Computed values

Within DFT-r2SCAN, Nb2CoRu5B2 [P4/mbm] is found to have a unit cell volume of 253.0 Å³ and a number of formula units Z of 2.
ThFe2SiC [Cmcm] was studied in DFT-r2SCAN, where its unit cell volume equals 297.6 Å³, its number of atoms in the cell equals 20 and its volume per atom equals 14.88 Å³.
CuAuF5 [P-1] was studied in DFT-r2SCAN, where its unit cell volume (7 atoms) equals 95.76 Å³.
InCuSe [Pma2] was studied in rVV10, where its unit cell volume (12 atoms) equals 297.1 Å³.